DFT results

AuKNaP (space group No. 40); BEEF-vdW; cell volume (Z = 4): 424.7 Å³
AlBr₃·6H₂O (space group No. 167); r2SCAN+rVV10; cell volume (hexagonal axes, Z = 6): 1544 Å³